DFT results

titanium(II) selenide in Pnma / r2SCAN / pressure coefficient dω/dp of the highest optical phonon 3.3 cm-1/GPa / γi of the highest-frequency mode 1.22 / volumetric elastic modulus 106 GPa